[a learned potential, quasi-harmonic to first order, on a structure that the potential relaxed and DFT didn't] Ca4P6Rh7 (No. 229): thermal expansion along c at 300 K by a learned potential = 11.4 10⁻⁶/K
[a learned potential, quasi-harmonic to first order, on a structure that the potential relaxed and DFT didn't] Ir3ZnGa2 (P4/mmm): thermal expansion along c at 300 K by a learned potential = 9.3 10⁻⁶/K
[a learned potential, quasi-harmonic to first order, on a structure that the potential relaxed and DFT didn't] KP3Pd5 (No. 63): thermal expansion along c at 300 K by a learned potential = 15.5 10⁻⁶/K
[PET-MAD, quasi-harmonic to first order, on a structure that the potential relaxed and DFT didn't] B4CoTh (No. 65): thermal expansion along c at 300 K by a learned potential = 15.1 10⁻⁶/K